Simulation summary

- Ba4O10Sn3 (space group #139), O 1s photoelectron line, reference: IrO2, in space group 136: r2SCAN meta-GGA binding energy from the valence band top 527.77 eV, binding energy shift -2.23 eV, initial state part of the shift -3.71 eV, screening part of the shift 1.48 eV